We ran r²SCAN on La2Co3NiSi4 [P-4m2] and found that its C11 is 229 GPa, its C12 is 52.3 GPa, its C13 is 87.0 GPa, its C33 is 141 GPa, its C44 is 98.9 GPa and its C66 is 80.1 GPa.
When a Co-on-Zn substitution in nowackiite (Cu6Zn3As4S12) is calculated with r²SCAN with HSE06 band edges (remark: further charges may be stable), the zero-phonon transition energy for hole capture by the q = -1 defect is 0.98 eV, the relaxation energy for hole capture in charge state -1 is 0.14 eV, the ⟨ħω⟩ (h⁺ capture, initial q = -1) is 27 meV and the emission maximum assuming radiative hole capture by a center of charge -1 is 0.84 eV.
When the (001) surface of Rb2SbF5 [Cmcm] (10.2 Å film) is calculated with PBEsol, the surface energy per unit area is 0.24 J m⁻².
When Sr3Mg3In8 [Immm] is calculated with r²SCAN, the modulus of rigidity (G) is 25.4 GPa, the modulus of elasticity in tension is 63.1 GPa, the ν is 0.24, the calculated density is 5.43 g/cm^3, the bulk modulus is 40.9 GPa and the universal elastic anisotropy index is 0.40.